DFT results

r2SCAN run on LaScAl (space group P4/nmm, No. 129) finished: E_above_hull = 82 meV atom⁻¹, cohesive energy (E_coh) = 4.12 eV atom⁻¹, total DOS at the Fermi energy = 0.74 per eV per atom, unrenormalized Sommerfeld coefficient γ0 = 5.25 mJ/(mol K²), ρ_calc = 4.39 g/cm^3
r2SCAN run on Ti₄InC₂S (space group P-6m2, No. 187) finished: E_above_hull = 0.0 meV atom⁻¹, cohesive energy (E_coh) = 6.03 eV atom⁻¹, total DOS at the Fermi energy = 0.26 per eV per atom, unrenormalized Sommerfeld coefficient γ0 = 4.88 mJ/(mol K²), ρ_calc = 5.47 g/cm^3
r²SCAN, harmonic run on CsSc₂Zr₂N₅ (space group R-3m, No. 166) finished: high-to-low edge ratio of the lowest-lying vibrational band gap at the r2SCAN level (1 if no gap opens) = 1, zero-point energy (r2SCAN) = 62.6 meV atom⁻¹, vibrational entropy S_vib at 298 K (r2SCAN) = 199 J/(mol K)
PBEsol+DMFT run on Co₂AuCu₂In (space group P3m1, No. 156), at 8 gigapascals finished: Sommerfeld coefficient γ = 39.468 mJ/(mol K²)
r2SCAN run on Cu₄AgIn (space group F-43m, No. 216) finished: E_above_hull = 35 meV atom⁻¹, cohesive energy (E_coh) = 3.47 eV atom⁻¹, total DOS at the Fermi energy = 0.34 per eV per atom, unrenormalized Sommerfeld coefficient γ0 = 4.74 mJ/(mol K²), ρ_calc = 9.38 g/cm^3
self-consistent phonons (a learned potential corrected by r²SCAN, on DFT's structure as the potential relaxed it when warm) run on Y₃MgN (space group Pm-3m, No. 221), temperature: 300 finished: vibrational entropy at 300 K by SCPH in a potential corrected to r2SCAN = 157.5 J/(mol K), σ^A (300 K, SCPH, r2SCAN-corrected MLIP, no zero-point motion) = 0.19
r2SCAN run on MgZrNi10 (space group Pmmm) finished: E_above_hull = 67 meV atom⁻¹, cohesive energy (E_coh) = 4.62 eV atom⁻¹, total DOS at the Fermi energy = 0.74 per eV per atom, unrenormalized Sommerfeld coefficient γ0 = 20.9 mJ/(mol K²), ρ_calc = 7.80 g/cm^3
r2SCAN run on Hf3Co2Au3 (space group P-62m) finished: E_above_hull = 16 meV atom⁻¹, cohesive energy (E_coh) = 5.33 eV atom⁻¹, total DOS at the Fermi energy = 0.50 per eV per atom, unrenormalized Sommerfeld coefficient γ0 = 9.44 mJ/(mol K²), ρ_calc = 15.32 g/cm^3, formation enthalpy with spin-orbit coupling = -0.505 eV atom⁻¹
PET-OMAD-S (machine-learned potential) run on MoP (space group P63/mmc) finished: lowest ω_opt(Γ) (< 0 if imaginary) = 153.6 cm-1, mean linear thermal expansivity at room temperature = 9.469 ×10⁻⁶ K⁻¹, basal-plane linear expansion coefficient α⊥ at room temperature = 16.35 ×10⁻⁶ K⁻¹, linear thermal expansion coefficient parallel to the c axis at room temperature = -4.290 ×10⁻⁶ K⁻¹, Grüneisen coefficient at a temperature of 300 K = 2.317, constant-pressure heat capacity at room temperature = 44.22 J/(mol K)
r²SCAN+rVV10 run on RbAcAu₂Sb₂ (space group P-3m1, No. 164) finished: E_above_hull = 0.0 meV atom⁻¹, cohesive energy (E_coh) = 3.83 eV atom⁻¹, total DOS at the Fermi energy = 0.15 per eV per atom, unrenormalized Sommerfeld coefficient γ0 = 2.10 mJ/(mol K²), ρ_calc = 8.49 g/cm^3, formation enthalpy with spin-orbit coupling = -0.851 eV atom⁻¹
r2SCAN run on NbVSb₄ (space group Cm, No. 8) finished: E_above_hull = 51 meV atom⁻¹, cohesive energy (E_coh) = 3.75 eV atom⁻¹, total DOS at the Fermi energy = 0.16 per eV per atom, unrenormalized Sommerfeld coefficient γ0 = 2.22 mJ/(mol K²), ρ_calc = 7.96 g/cm^3, formation enthalpy with spin-orbit coupling = -0.203 eV atom⁻¹
r²SCAN+U+rVV10 run on MnMo2O8 (space group P-1) finished: vibrational contribution to the entropy at 50 K = 13 J/(mol K), vibrational contribution to the entropy at 100 K = 46 J/(mol K), vibrational contribution to the entropy at 200 K = 123 J/(mol K), vibrational contribution to the entropy at 298 K = 191 J/(mol K), vibrational contribution to the entropy at 600 K = 348 J/(mol K), vibrational contribution to the entropy at 1000 K = 478 J/(mol K)